Calculated properties

r²SCAN run on Lu2S in R-3m finished: mass per unit volume = 9.10 g/cm^3, formation energy ΔE_cp relative to the most competing phases = 41 meV atom⁻¹, cohesive energy (E_coh) = 5.21 eV/atom, D(E_F) = 0.74 per eV per atom
r2SCAN+rVV10 run on Be1 Br1 N3 in P2/c finished: static k value = 4.9
r²SCAN run on Mn2BiSb in P-3m1 finished: mass per unit volume = 8.01 g/cm^3, formation energy ΔE_cp relative to the most competing phases = 5 meV atom⁻¹, cohesive energy (E_coh) = 2.96 eV/atom, D(E_F) = 0.40 per eV per atom
r²SCAN run on Ge1 Mo1 Si3 V1 in Amm2 finished: calculated band gap E_g = 0.00 eV
r²SCAN run on Br1 Cl3 Li4 in C2/m, (010) in-plane biaxial strain of +2.4% (remark: doubtful) finished: m_h* (harmonic average over directions) = 1.013 m0
r²SCAN run on Bi1 Ga1 O3 in R3c finished: average volume per atom = 12.1 Å3/atom
PBEsol run on HfTi3Al2C2 in P3m1 finished: mass per unit volume = 5.799 g/cm^3, mean nearest-neighbour (NN) spacing = 2.311 Å, cell parameter a = 3.096 Å, lattice parameter c = 13.80 Å, ⟨d⟩ from the Ti site to its 3 NNs = 2.105 Å
r²SCAN run on Br1 S1 Zr1 in Pmmn finished: net magnetization = 0.00 μ_B/atom
PBE run on TaRuAgAl in I-4m2 finished: electronic density of states near the Fermi level (within about 0.2 eV) = 0.975 states/eV per atom, average v_F = 3.161 10⁵ m/s
r²SCAN run on Ga1 Ge1 Pd1 Rh1 U1 in P4/nmm finished: largest local moment = 2.54 μB, μ_0M_s = 0.00 T, abs(P(E_F)) = 0.0 %
r²SCAN run on B5 Mn4 Mo1 in P-1 finished: largest local moment = 2.55 μB, μ_0M_s = 1.24 T, abs(P(E_F)) = 28 %, energy of the lowest non-ferromagnetic order relative to the ferromagnetic state = 46.4 meV per magnetic atom
PBEsol run on C1 Hf1 Mo1 N1 in P3m1 finished: elastic modulus C13 = 120.3 GPa, elastic modulus C33 = 768.9 GPa, elastic modulus C44 = 150.2 GPa, free-carrier plasma energy averaged over all directions = 3.532 eV, in-plane Drude plasma frequency = 4.231 eV, free-carrier plasma energy in the c direction = 1.273 eV